Computed values

A neutral missing O atom in CoTi2O2(PO4)2 [P21/c] (site 4e at 0.06 0.75 0.41, O-rich) was studied in r²SCAN+U, where its change in net magnetisation equals 0.0 Bohr magnetons.
Al5P2As2Sb [R3m] (at 6 GPa) was studied in PBE0, where its computed lowest direct band-gap energy E_dir equals 2.381 eV.